First-principles data

We ran HSE06 on Ag2Al2Te3S [C2, no. 5] and found that its calculated band gap is 2.16 eV.

When ZnSiAs2(110) (I-42d) covered by MgGeP2(110) (I-42d), lattice match 2 is calculated with r2SCAN+rVV10 with dielectric-dependent hybrid r2SCAN band edges (remark: this method missed its lab check), the valence offset (film less substrate) is -0.66 eV and the conduction offset (film less substrate) is -0.17 eV.

We ran r²SCAN on WRuRhPt [Pmmm, no. 47] and found that its mean Bader charge (W) is 1.14 e, its mean Bader charge (Ru) is -0.09 e, its mean Bader charge (Rh) is -0.28 e and its mean Bader charge (Pt) is -0.76 e.

When NaYb(CO3)2 [Pmc21] is calculated with HSE06, the sizes of the largest moments within atomic spheres (Yb) is 0.98 μB.

When SrPtWO6 [P312, no. 149] is calculated with r²SCAN, the vibrational free energy (50 K) is 67 meV/atom, the vibrational free energy (100 K) is 64 meV/atom, the vibrational free energy (200 K) is 53 meV/atom, the vibrational free energy (298 K) is 35 meV/atom, the vibrational free energy (600 K) is -56 meV/atom and the vibrational free energy (1000 K) is -233 meV/atom.

When PtAu3 [P4/mmm, no. 123] is calculated with HISS, the volume is 16.8 Å³/atom.

We ran r2SCAN+rVV10 on Ni2SeS [R-3m, no. 166] and found that its volume is 14.9 Å³/atom.

We ran HSE06+D3(BJ) on MgVI4 [R-3m] and found that its calculated widest gap near the Fermi level is 3.653 eV, its calculated gap between filled and empty levels is 3.653 eV and its largest spin moment on one atom is 2.838 μB.

When Ca2Bi2O5 [P-1] is calculated with r²SCAN, the bulk modulus is 48 GPa.

When MnCu5As [P4/mmm] is calculated with SCAN+rVV10, the net moment is 0.64 μB/atom.

When La4Ag2O [I4/mmm, no. 139] is calculated with PBEsol, the energy of formation is -0.91 eV/atom.

When Ca2SnTe3 [Immm, no. 71] is calculated with vdW-DF2, the volume is 35.6 Å³/atom.

We ran r²SCAN on VFeCoNi [Pmmm] and found that its resistivity times mean free path along worst axis is 17.3 ×10⁻¹⁶ Ω m² and its spin polarisation of current is -51 %.

When Rb4BaPu3O12 [R-3, no. 148] is calculated with r2SCAN+U, the site moments (Pu) is 1.90 μB.

We ran r²SCAN on Mg6Pd5Sn [Immm, no. 71] and found that its colour CIELAB (L*) is 86, its colour CIELAB (a*) is 0.00, its colour CIELAB (b*) is 7 and its colour CIELAB (C*) is 7.

When NaOH·H2O [Pbca] is calculated with r2SCAN with spin–orbit coupling, the valence spin splitting is 0.00 meV, the valence spin splitting coefficient α is 0.00 eV Å, the conduction spin splitting is 0.00 meV and the conduction spin splitting coefficient α is 0.00 eV Å.

We ran HSE06 on the (110) Ag2SnTe3 surface [Cmc21, no. 36] (top layer AgSnTe2, then Ag2Te2, from the bulk band edges) and found that its surface electron affinity is 4.63 eV.

We ran r²SCAN on BiScTaO6 [P42nm] and found that its wavelength (dip in reflectance) is 460 nm and its reflectance (dip in reflectance) is 14 %.

When Ca2Mg2Pd15 [R-3m, no. 166] is calculated with r²SCAN, the states at the Fermi level is 0.94 per eV per atom.

When NiAl2O4 [Imma, no. 74] is calculated with r2SCAN+U, the mean Bader basin volume (Ni) is 10.5 Å³, the mean Bader basin volume (Al) is 3.2 Å³ and the mean Bader basin volume (O) is 12.3 Å³.

We ran r2SCAN+rVV10 with HSE06 band edges on I on Te's site in rock-salt PbTe [Fm-3m] (in the growth that favours it most) (remark: further charges may be stable) and found that its formation energy with Fermi level in mid gap is -0.06 eV.

We ran r2SCAN+rVV10 on Mn3RhTe8 [R-3m, no. 166] and found that its states at the Fermi level is 0.38 per eV per atom.

When PrN(100) (Fm-3m) on top of CaTe(100) (Fm-3m) is calculated with r2SCAN+rVV10, the work of separation is 0.53 J/m², the shortest distance across is 2.32 Å and the interface dipole is -0.69 eV.

We ran r²SCAN on TiNi7 [Fm-3m, no. 225] and found that its electrons per atom (filled shells, Ti 3d) is 3.0, its band centre from the Fermi level (filled shells, Ti 3d) is -2.98 eV, its electrons per atom (filled shells, Ni 3d) is 8.8 and its band centre from the Fermi level (filled shells, Ni 3d) is -2.25 eV.

When Si2SeS3 [I41/acd, no. 142] is calculated with r²SCAN, the volume is 25.0 Å³/atom.

We ran r²SCAN on MgZrRhPt [F-43m, no. 216] and found that its mean Bader charge (Mg) is 1.60 e, its mean Bader charge (Zr) is 1.77 e, its mean Bader charge (Rh) is -1.37 e and its mean Bader charge (Pt) is -1.99 e.

We ran r2SCAN+rVV10 on K3Y2PuS6 [C2/m, no. 12] and found that its mean electron mass is 15.00 m_e.

We ran HSE06 on C7H5Br2NO2 [P-1, no. 2] and found that its calculated least direct gap is 3.72 eV and its calculated band gap with spin-orbit coupling is 3.65 eV.

We ran BLYP on Mg4ZnS3Se2 [Cm, no. 8] (remark: doubtful) and found that its hole mass (harmonic mean over directions) is 0.629 m_e.

When Ba(ClO3)2 [Fdd2, no. 43] is calculated with r²SCAN, the mean electron mass is 3.20 m_e.

We ran r²SCAN on Mg2Pd5SnSi2 [P4/mbm, no. 127] and found that its absorption of a small sphere in water (400 to 700 nm) is 23 μm²/μm³ and its absorption of a small sphere in water (700 to 1350 nm) is 4.8 μm²/μm³.

We ran r2SCAN+rVV10 with HSE06 band edges on Tm on Th's site in ThNBr [P4/nmm] (in the growth that favours it most) and found that its formation energy with Fermi level in mid gap is 0.63 eV.